First-principles data

Calculations on BiAuO3 (Pbcm) with r2SCAN yield an isochoric heat capacity (50 K) of 30.0 J/(mol K), an isochoric heat capacity (100 K) of 55.0 J/(mol K), an isochoric heat capacity (200 K) of 86.0 J/(mol K), an isochoric heat capacity (298 K) of 102.0 J/(mol K), an isochoric heat capacity (600 K) of 118.0 J/(mol K) and an isochoric heat capacity (1000 K) of 122.0 J/(mol K).
Calculations on B4As3P (Cm) with PET-OMAD-S (machine-learned potential) yield a mean linear thermal expansion coefficient at 300 K of 3.076 10⁻⁶/K, a mean Grüneisen parameter at 300 K of 0.600, a heat capacity at constant pressure at 300 K of 135.12 J/(mol K) and an entropy at 298.15 K of 122.80 J/(mol K).
Calculations on Al3Co4Ti (I4/mmm) (external pressure of 6 GPa) with PBEsol+DMFT yield an electronic heat capacity coefficient γ of 24.480 mJ/(mol K²).
Calculations on Magnéli phase O9V5 with r2SCAN+U yield an isochoric heat capacity (50 K) of 18 J/(mol K), an isochoric heat capacity (100 K) of 80 J/(mol K), an isochoric heat capacity (200 K) of 199 J/(mol K), an isochoric heat capacity (298 K) of 263 J/(mol K), an isochoric heat capacity (600 K) of 323 J/(mol K) and an isochoric heat capacity (1000 K) of 339 J/(mol K).
With PBEsol+DMFT, we obtain for MoPRu (P-62m) an electronic heat capacity coefficient γ of 9.393 mJ/(mol K²).
Calculations on Al4CeCo (Pmma) with PBEsol, harmonic, at constant volume yield a harmonic heat capacity at 298 K by PBEsol of 133.8 J/(mol K).
With PBEsol+DMFT, we obtain for Rh2CdHg3 (Cmmm) an electronic heat capacity coefficient γ of 5.214 mJ/(mol K²).
Calculations on AlSiSr (P63/mmc) with r2SCAN yield an energy above hull of 0.0 meV/atom, a cohesive energy of 3.82 eV/atom, a states at Fermi level of 0.40 per eV per atom, an unenhanced Sommerfeld coefficient of 2.85 mJ/(mol K²) and a density of 3.17 g/cm³. As measured, AlSiSr (phase not stated) has a Sommerfeld coefficient of 5.4 mJ/(mol K²).
With PBEsol+DMFT, we obtain for N2ScTi2 (Immm) an electronic heat capacity coefficient γ of 7.015 mJ/(mol K²).
Calculations on Cu6InPd12 (R-3) with r2SCAN yield an energy above hull of 31 meV/atom, a cohesive energy of 4.10 eV/atom, a states at Fermi level of 0.63 per eV per atom, an unenhanced Sommerfeld coefficient of 28.5 mJ/(mol K²) and a density of 10.93 g/cm³.
Calculations on Ca3Ga4Ir4 (I-43m) with r2SCAN yield an energy above hull of 3 meV/atom, a cohesive energy of 4.86 eV/atom, a states at Fermi level of 0.39 per eV per atom, an unenhanced Sommerfeld coefficient of 10.0 mJ/(mol K²), a density of 8.77 g/cm³ and a formation energy with spin-orbit coupling of -0.656 eV/atom.
With r2SCAN, we obtain for CaGaMg (P-62m) an energy above hull of 0.0 meV/atom, a cohesive energy of 2.61 eV/atom, a states at Fermi level of 0.62 per eV per atom, an unenhanced Sommerfeld coefficient of 4.35 mJ/(mol K²) and a density of 3.06 g/cm³.